DFT results

1. hexagonal ZnTe (zinc telluride) (space group P6_3mc): PBEsol unit cell volume 221.9 Å³, number of formula units Z 4, volume per atom 27.73 Å³
2. Ti6CON (space group P42nm): MACE-MPA-0 (machine-learned potential) unit-cell volume (Z = 2) 226.2 Å³
3. Pt3PdGe2Si2 (space group Pm): PET-OMat-S (machine-learned potential) unit cell volume 128.1 Å³, number of atoms in the cell 8, volume per atom 16.01 Å³
4. trigonal Mg2Al2Se4S (space group P-3m1): r2SCAN unit cell volume (9 atoms) 207.3 Å³